First-principles data

## wurtz-stannite Ag2ZnSiS4
DFT (r2SCAN) results
unit cell volume (Z = 2): 332.4 Å³
volume per atom: 20.77 Å³

## delafossite copper indium oxide
optB86b-vdW results
unit cell volume (hexagonal axes): 166.7 Å³
number of atoms in the cell: 12

## EuMnOTe2 in C2/m, #12
DFT (r2SCAN) results
unit cell volume: 449.2 Å³
number of atoms in the cell: 20

## HfZrN2O in Cm, #8
DFT-PBEsol results
unit cell volume (30 atoms): 353.6 Å³

## La2TmMg in P4/mmm, #123
DFT-PBE results
unit cell volume: 129.9 Å³
number of atoms in the cell: 4

## ZnHg3Te4 in R3m, #160
Stillinger-Weber (force field) results
unit cell volume (hexagonal axes): 773.4 Å³
number of formula units Z: 3

## CoPtCuAl5 in P4mm, #99
DFT (r2SCAN) results
unit cell volume: 110.5 Å³
number of atoms in the cell: 8

## Cd2Mg2STe3 in Pmm2, #25
DFT (LDA) results
unit cell volume (8 atoms): 244.1 Å³
volume per atom: 30.52 Å³

## ZrZnGa in F-43m, #216
vdW-DF-cx results
unit cell volume (12 atoms): 220.9 Å³
volume per atom: 18.41 Å³

## Cu2Sb-type dimanganese antimonide
DFT (r2SCAN) results
remark: not the ground state
unit cell volume (Z = 2): 110.9 Å³

## ScBi2O4Cl in P4/mmm, #123
DFT (r2SCAN) results
unit cell volume (Z = 1): 126.5 Å³

## TaW2Nb2 in I4/mmm, #139
DFT-PBEsol results
unit cell volume (Z = 2): 166.7 Å³
volume per atom: 16.67 Å³

## Y6GaTe5 in C2/m, #12
DFT-PBEsol results
unit cell volume: 666.1 Å³
number of formula units Z: 2
volume per atom: 27.75 Å³

## NaMgZnBO3Br2 in R3
SevenNet-l3i5 (machine-learned potential) results
unit cell volume (hexagonal axes): 593.1 Å³
number of atoms in the cell: 27

## FrAmO2(NO3)3 in R-3c
DFT (r2SCAN) results
unit cell volume (hexagonal axes): 1618 Å³
number of atoms in the cell: 96
volume per atom: 16.85 Å³

## Mg16ZrTi7O32 in C2, #5
r²SCANh results
unit cell volume: 1206 Å³
number of atoms in the cell: 112

## Ta4Nb3VW4Mo4 in Amm2, #38
PET-MAD-S 1.6 (machine-learned potential) results
unit cell volume: 530.9 Å³
number of atoms in the cell: 32

## CaSiAs2 in I-42d, #122
HSEsol results
unit cell volume: 375.7 Å³
number of formula units Z: 4

## rock-salt GeSe in Fm-3m
DFT-PBEsol results
unit cell volume (Z = 4): 171.4 Å³

## tin dioxide in Pbca, #61
DFT-PBEsol results
unit cell volume (24 atoms): 305.7 Å³

## NaLiBaSrH6 in I-4m2, #119
SevenNet-l3i5 (machine-learned potential) results
unit cell volume (20 atoms): 265.1 Å³

## ScAu6Zn in Cm, #8
DFT-PBEsol results
unit cell volume: 814.0 Å³
number of formula units Z: 6

## TaRu3Ge2 in P4/mmm, #123
DFT (r2SCAN) results
unit cell volume: 85.64 Å³
number of formula units Z: 1
volume per atom: 14.27 Å³

## TaV5Mn6 in Cmmm, #65
DFT (r2SCAN) results
unit cell volume: 323.3 Å³
number of atoms in the cell: 24

## Ca5Tm10H4O10F16 in P-3m1, #164
DFT (r2SCAN) results
unit cell volume: 566.1 Å³
number of atoms in the cell: 45

## Cd6TeS3Se2 in Cm, #8
DFT-PBE results
unit cell volume: 691.4 Å³
number of atoms in the cell: 24

## K3Ta2BiO9 in P-3m1, #164
optB88-vdW results
unit cell volume (Z = 1): 203.3 Å³

## AgSnF6 in P-1, #2
PET-OMAD-S (machine-learned potential) results
unit cell volume: 122.7 Å³
number of atoms in the cell: 8

## Ag5Mn4Ga5CrTe15 in Cm, #8
hybrid DFT (HSE06) results
unit cell volume (60 atoms): 1887 Å³

## Sc4TaNb3O16 in Pmm2
DFT-PBEsol results
unit cell volume: 282.5 Å³
number of atoms in the cell: 24
volume per atom: 11.77 Å³

## HfGaB4 in Immm, #71
DFT (r2SCAN) results
unit cell volume: 117.5 Å³
number of atoms in the cell: 12

## rhombohedral CrCl3 in R-3
vdW-DF-C09 results
unit cell volume (hexagonal axes): 501.1 Å³
number of formula units Z: 6